Calculated properties

According to r²SCAN, Au1 Mo3 N1 (Pm3̄m) has a bare Drude plasma energy of 5.36 eV, a ħω of the lowest plasmon of 11.74 eV, a quasi-static Q_LSPR (−ε1/ε2) at 633 nm of 0.21, a solar absorptivity of the opaque material of 35 %, a visible light transmission (VLT) through a 10 nm film of 16 % and an average interband ε₂ between 800 and 2500 nm of 46. According to r2SCAN+rVV10, Al2 Se1 Th2 (R3̄m) has a bare Drude plasma energy of 3.57 eV, a minimum Drude plasma frequency over polarization directions of 2.99 eV, a ħω of the lowest plasmon of 14.16 eV, a quasi-static Q_LSPR (−ε1/ε2) at 633 nm of 0.17, a solar absorptivity of the opaque material of 45 % and a visible light transmission (VLT) through a 10 nm film of 34 %. According to r²SCAN, Bi1 C1 Y2 (R3̄m) has a bare Drude plasma energy of 4.15 eV, a minimum Drude plasma frequency over polarization directions of 1.21 eV, a ħω of the lowest plasmon of 15.44 eV, a solar absorptivity of the opaque material of 47 % and a hyperbolic spectral bandwidth Δ(ħω) of 0.20 eV. According to r²SCAN, In2 Ru1 Y1 (Cmcm) has a bare Drude plasma energy of 3.90 eV, a minimum Drude plasma frequency over polarization directions of 3.39 eV, a ħω of the lowest plasmon of 13.28 eV, a solar absorptivity of the opaque material of 45 %, a visible light transmission (VLT) through a 10 nm film of 21 % and a hyperbolic spectral bandwidth Δ(ħω) of 0.00 eV. At the r²SCAN level, Ga6 Sr5 (Cmmm) shows a bare Drude plasma energy of 2.54 eV, a minimum Drude plasma frequency over polarization directions of 1.60 eV, a ħω of the lowest plasmon of 10.86 eV, a quasi-static Q_LSPR (−ε1/ε2) at 633 nm of 0.07, a solar absorptivity of the opaque material of 53 % and a visible light transmission (VLT) through a 10 nm film of 37 %. At the r²SCAN level, IrPd2Pt9 (P4/mmm) shows a bare Drude plasma energy of 6.02 eV, a minimum Drude plasma frequency over polarization directions of 5.46 eV, a quasi-static Q_LSPR (−ε1/ε2) at 633 nm of 1.1, a solar absorptivity of the opaque material of 19 %, a visible light transmission (VLT) through a 10 nm film of 16 % and a hyperbolic spectral bandwidth Δ(ħω) of 0.00 eV. According to r²SCAN, Ba2Mg12Al5 (R-3m) has a bare Drude plasma energy of 3.38 eV, a minimum Drude plasma frequency over polarization directions of 3.27 eV, a ħω of the lowest plasmon of 10.97 eV, a quasi-static Q_LSPR (−ε1/ε2) at 633 nm of 0.83, a solar absorptivity of the opaque material of 25 % and a visible light transmission (VLT) through a 10 nm film of 17 %. According to r²SCAN, Hg1 Sc2 Tl1 (Fm3̄m) has a bare Drude plasma energy of 3.94 eV, a ħω of the lowest plasmon of 6.90 eV, a solar absorptivity of the opaque material of 45 %, a visible light transmission (VLT) through a 10 nm film of 24 % and an average interband ε₂ between 800 and 2500 nm of 29. At the r²SCAN level, Co1 Mg3 Sc4 (P4/mmm) shows a bare Drude plasma energy of 3.56 eV, a minimum Drude plasma frequency over polarization directions of 2.06 eV, a ħω of the lowest plasmon of 12.49 eV, a quasi-static Q_LSPR (−ε1/ε2) at 633 nm of 0.25, a solar absorptivity of the opaque material of 42 % and a visible light transmission (VLT) through a 10 nm film of 32 %. According to r²SCAN, Al1 Ba2 In3 Zn4 (P4̄m2) has a bare Drude plasma energy of 5.19 eV, a minimum Drude plasma frequency over polarization directions of 4.59 eV, a ħω of the lowest plasmon of 10.65 eV, a quasi-static Q_LSPR (−ε1/ε2) at 633 nm of 0.14, a solar absorptivity of the opaque material of 39 % and a visible light transmission (VLT) through a 10 nm film of 25 %. According to r²SCAN, Sr2Pd6SnP (R-3m) has a bare Drude plasma energy of 3.02 eV, a minimum Drude plasma frequency over polarization directions of 2.45 eV, a ħω of the lowest plasmon of 10.25 eV, a solar absorptivity of the opaque material of 47 %, a visible light transmission (VLT) through a 10 nm film of 31 % and a hyperbolic spectral bandwidth Δ(ħω) of 0.00 eV. According to r2SCAN+rVV10, Bi1 In1 S2 (P2) has a bare Drude plasma energy of 3.36 eV, a minimum Drude plasma frequency over polarization directions of 0.66 eV, a ħω of the lowest plasmon of 16.54 eV, a solar absorptivity of the opaque material of 53 %, a visible light transmission (VLT) through a 10 nm film of 53 % and a hyperbolic spectral bandwidth Δ(ħω) of 0.71 eV.